Simulation summary

| formula | symmetry | system | method | mean isomer shift δ with respect to metallic ruthenium [mm/s] |
|---|---|---|---|---|
| La2Ru5Si4 | Fmmm | 99Ru Mössbauer spectrum | DFT-r2SCAN | -0.33 |